| Formula | Space group | Functional | Result |
|---|---|---|---|
| cubic Co7Ag | Fm-3m, no. 225 | r2SCAN+rVV10 | unit cell volume 368.9 Å³; number of formula units Z 4 |
| Ag2CdSnTe3S | Cm | r2SCAN+rVV10 | unit cell volume 491.7 Å³; number of formula units Z 2 |
| monoclinic RhCu2Zn6 | C2/m, no. 12 | r2SCAN | unit cell volume 236.9 Å³; number of atoms in the cell 18 |
| trigonal Rb2CuAuC4 | P-3m1, no. 164 | r2SCAN | unit cell volume 252.8 Å³; number of atoms in the cell 8 |
| rhombohedral BaPbO3 | R3m, no. 160 | OFR2 | unit cell volume (hexagonal axes, Z = 3) 236.6 Å³; volume per atom 15.77 Å³ |
| hexagonal YRu2Ga3 | P6/mmm, no. 191 | HSE06 | unit cell volume (6 atoms) 101.9 Å³ |
| trigonal WZrSe2Te2 | P3m1, no. 156 | rev-vdW-DF2 | unit cell volume 150.2 Å³; number of formula units Z 1; volume per atom 25.03 Å³ |
| orthorhombic NaSi3Ge3 | Cmc21, no. 36 | HSE03 | unit cell volume (Z = 4) 571.1 Å³ |
| tetragonal ZrTi4Be5 | P4/mmm, no. 123 | r2SCAN | unit cell volume 131.8 Å³; number of formula units Z 1 |
| monoclinic In2AlGaS4 | C2, no. 5 | r2SCAN | unit cell volume 394.7 Å³; number of atoms in the cell 16 |
| KGaSnSe4 | I222 | r2SCAN | unit cell volume (14 atoms) 446.5 Å³ |
| tetragonal ScB2AlN4 | P-42m, no. 111 | PBEsol | unit cell volume (8 atoms) 70.63 Å³ |